Formula; Space group; Method; Cell volume [Å³]; Number of formula units Z; Volume per atom [Å³]
TiHfCu2Ge4 (titanium hafnium copper germanide); P4mm; PET-OMat-S (machine-learned potential); 126.3; 1; 15.79